Formula & Symmetry & Case & Theory & Longest distance from Ba to its first shell of neighbours [Å] & Strain normal to the (100) plane [%] \\
\hline
MgBaB2O5 & C2 & (100)-plane biaxial strain: +0.5% & DFT-HSE06 & 3.099 & -0.376 \\